r2SCAN run on ZrTaFe (space group No. 74) finished: field gradient Vzz (Zr) = 4.05 ×10²¹ V/m², field gradient's asymmetry (Zr) = 0.20, quadrupole coupling size (Zr) = 17.2 MHz, highest NQR line (Zr) = 5.13 MHz, field gradient Vzz (Ta) = 9.16 ×10²¹ V/m², field gradient's asymmetry (Ta) = 0.18
r2SCAN run on Gd2ReO5 (space group No. 85) finished: field gradient Vzz (Gd) = 19.2 ×10²¹ V/m², field gradient's asymmetry (Gd) = 0.63, quadrupole coupling size (Gd) = 589 MHz, highest NQR line (Gd) = 314 MHz
r2SCAN run on Co2WAl (space group P4/mmm) finished: field gradient Vzz (Al) = 0.06 ×10²¹ V/m², field gradient's asymmetry (Al) = 0.00, quadrupole coupling size (Al) = 0.213 MHz, highest NQR line (Al) = 0.064 MHz
r2SCAN run on Zr2Ru5InSi2 (space group No. 127) finished: field gradient Vzz (Zr) = -4.47 ×10²¹ V/m², field gradient's asymmetry (Zr) = 0.22, quadrupole coupling size (Zr) = 19.0 MHz, highest NQR line (Zr) = 5.65 MHz, field gradient Vzz (In) = 5.43 ×10²¹ V/m², field gradient's asymmetry (In) = 0.00
r2SCAN+rVV10 run on RbNaSe3 (space group Cmc21) finished: field gradient Vzz (Rb) = -3.46 ×10²¹ V/m², field gradient's asymmetry (Rb) = 0.69, quadrupole coupling size (Rb) = 11.2 MHz, highest NQR line (Rb) = 6.02 MHz, field gradient Vzz (Na) = 0.27 ×10²¹ V/m², field gradient's asymmetry (Na) = 0.47
r2SCAN run on CaAg6F12 (space group No. 1) finished: field gradient Vzz (Ca) = 1.90 ×10²¹ V/m², field gradient's asymmetry (Ca) = 0.16, quadrupole coupling size (Ca) = 1.87 MHz, highest NQR line (Ca) = 0.400 MHz
r2SCAN run on Ir3Ge7-type Mo3Sb7 finished: field gradient Vzz (Mo) = -6.73 ×10²¹ V/m², field gradient's asymmetry (Mo) = 0.00, quadrupole coupling size (Mo) = 3.58 MHz, highest NQR line (Mo) = 1.07 MHz
r2SCAN+U run on LiFeP3O9 (space group No. 19) finished: field gradient Vzz (Li) = 0.111 ×10²¹ V/m², field gradient's asymmetry (Li) = 0.90, quadrupole coupling size (Li) = 0.107 MHz, highest NQR line (Li) = 0.060 MHz, field gradient Vzz (Fe) = 18.0 ×10²¹ V/m², field gradient's asymmetry (Fe) = 0.06
r2SCAN+rVV10 run on C11H12ClFN2O2 (space group P-1) finished: field gradient Vzz (Cl) = 36.1 ×10²¹ V/m², field gradient's asymmetry (Cl) = 0.10, quadrupole coupling size (Cl) = 71.3 MHz, highest NQR line (Cl) = 35.7 MHz, field gradient Vzz (F) = 27.2 ×10²¹ V/m², field gradient's asymmetry (F) = 0.19
r2SCAN run on YPt5Si (space group No. 123) finished: field gradient Vzz (Y) = -1.46 ×10²¹ V/m², field gradient's asymmetry (Y) = 0.00, field gradient Vzz (Si) = 0.63 ×10²¹ V/m², field gradient's asymmetry (Si) = 0.00
r2SCAN run on CaAg (space group Cmcm) finished: field gradient Vzz (Ca) = 0.37 ×10²¹ V/m², field gradient's asymmetry (Ca) = 0.92, quadrupole coupling size (Ca) = 0.364 MHz, highest NQR line (Ca) = 0.071 MHz, field gradient Vzz (Ag) = 4.80 ×10²¹ V/m², field gradient's asymmetry (Ag) = 0.79
r2SCAN+rVV10 run on 3R-NbS2 (space group No. 160) finished: field gradient Vzz (Nb) = -7.92 ×10²¹ V/m², field gradient's asymmetry (Nb) = 0.09, quadrupole coupling size (Nb) = 61.3 MHz, highest NQR line (Nb) = 10.2 MHz